Computed values

Crystal  Symmetry  Case  Functional  Remark  Result
CdI2-type TiCl₂  -  (112̄1) surface plane, terminated by a half-occupied layer of Cl, with a half-occupied layer of Ti, a half-occupied layer of Cl and Cl beneath  r2SCAN+U+rVV10  -  Ti magnetic moment (topmost sites, within atomic spheres) 1.50 μ_B
IrInBa₂O₆  C2/m  (100) surface plane, terminated by BaO (out of Ba₂InIrO), with 2 O, BaInIr (out of Ba₂InIrO) and O beneath  r2SCAN  -  Ir magnetic moment (topmost sites, within atomic spheres) 0.73 μ_B
Rb2CuBr2Cl2  Cmce  (110) surface, ending in half a plane of Cl over half a plane of Br, half a plane of Rb, half a plane of Cu, half a plane of Rb, half a plane of Br, half a plane of Cl and Cl  r2SCAN+rVV10  -  Cu magnetic moment (topmost sites, within atomic spheres) 0.55 μ_B
Sr2Cr3As2O2  I4/mmm  (114) surface, ending in half a plane of Cr over SrAs  r2SCAN  -  Cr magnetic moment (topmost sites, within atomic spheres) 3.07 μ_B
SnVRh₂  I4/mmm  (001) surface plane, terminated by a half-occupied layer of Rh, with VSn beneath  r2SCAN  -  V magnetic moment (topmost sites, within atomic spheres) 1.14 μ_B
CoCs₂O₃  Cmce  (001) surface plane, CsO-terminated, with CsO and Co beneath  r2SCAN+U  -  O magnetic moment (topmost sites, within atomic spheres) 0.51 μ_B; Co magnetic moment (topmost sites, within atomic spheres) 2.83 μ_B
BaGdZn3GaO7  P63mc  (10-10) surface, ending in half a plane of O over BaGdZn  r2SCAN  -  Gd magnetic moment (topmost sites, within atomic spheres) 6.78 μ_B
MnNdB₄  Pbam  (110) surface plane, NdB-terminated, with B beneath  r2SCAN  4f moments left out  Mn magnetic moment (topmost sites, within atomic spheres) 2.32 μ_B
Mn₂NiO₆  P3̄1m  (0001) surface plane, terminated by a half-occupied layer of Ni, with 3 O beneath  r2SCAN  -  Ni magnetic moment (topmost sites, within atomic spheres) 1.51 μ_B; Mn magnetic moment (topmost sites, within atomic spheres) 2.16 μ_B
CuV3O8  P-1  (001) surface, ending in half a plane of Cu over O  r2SCAN  -  Cu magnetic moment (topmost sites, within atomic spheres) 0.01 μ_B; V magnetic moment (topmost sites, within atomic spheres) 0.03 μ_B
CrCaF₆  R3̄  (011̄2) surface plane, F-terminated, with 2 F beneath  r2SCAN+U  -  Cr magnetic moment (topmost sites, within atomic spheres) 1.58 μ_B
CrPd₂O₆  P1̄  (011̄) surface plane, terminated by 3 O, with Pd₂Cr beneath  r2SCAN+rVV10  -  Cr magnetic moment (topmost sites, within atomic spheres) 1.77 μ_B